AlC2Pa2 in No. 63 by r²SCAN => cell volume V (20 atoms) 336.4 Å³
alpha-ZrSi in Pnma by PBE => cell volume V (Z = 4) 142.1 Å³, volume per atom 17.76 Å³
BaCaLaSbO6 in P-1 by r²SCAN => cell volume V 304.6 Å³, number of atoms in the cell 20
AsGa3InN2P in No. 8 by PBE => cell volume V (Z = 2) 280.4 Å³
MgO7Zn6 in No. 44 by r²SCAN => cell volume V 330.3 Å³, number of formula units Z 2
MoReSe6Ta in No. 8 by r²SCAN+rVV10 => cell volume V (18 atoms) 376.1 Å³
La2O6S in No. 15 by r²SCAN => cell volume V 494.6 Å³, number of formula units Z 4
Na2FeNS in I212121 by r²SCAN => cell volume V 324.4 Å³, number of atoms in the cell 20
Cd3Zn2S4Te in Imm2 by r²SCAN => cell volume V (20 atoms) 487.7 Å³
Gd3LaO6 in No. 156 by MACE-MPA-0 (machine-learned potential) => cell volume V 149.6 Å³, number of atoms in the cell 10
ordered LiGaSi0.75Ge0.25 in No. 215 by PET-OMat-S (machine-learned potential) => cell volume V (12 atoms) 206.0 Å³, volume per atom 17.17 Å³
NbO5Ta in No. 6 by SevenNet-l3i5 (machine-learned potential) => cell volume V 100.1 Å³, number of atoms in the cell 7
OPb in No. 31 by r²SCAN+rVV10 => cell volume V 74.87 Å³, number of formula units Z 2, volume per atom 18.72 Å³
Mo2O4Zn in No. 15 by r²SCAN+U => cell volume V 680.4 Å³, number of atoms in the cell 56
BeO4Tm2 in No. 62 by r²SCAN => cell volume V (Z = 4) 345.5 Å³
Bi2In2Se5 in No. 164 by HSE06+D3(BJ) => cell volume V (Z = 1) 230.9 Å³